Simulation summary

With r²SCAN, we obtain for trigonal In3Al3P2Sb4 (space group P3m1) (external pressure of 1.5 GPa) (remark: without LO-TO splitting) a highest phonon wavenumber at q = 0 (without LO–TO splitting) of 428 cm⁻¹.

Calculations on orthorhombic Ti2AlSi3 (space group Amm2) with r²SCAN yield a stiffness matrix element C11 of 293 GPa, a stiffness matrix element C12 of 123 GPa, a stiffness matrix element C13 of 45.4 GPa, a stiffness matrix element C22 of 257 GPa, a stiffness matrix element C23 of 60.4 GPa and a stiffness matrix element C33 of 217 GPa.